Simulation summary

Task: estimate the r2SCAN meta-GGA result for Pt3NiTa6 (Amm2, no. 38).
Answer: average nearest-neighbor distance around Pt (CN = 9) 2.767 Å